crystal, symmetry, theory, cell volume per atom [Å^3/atom]
Hg7In32IrSe24, P1, r²SCAN+rVV10, 28.3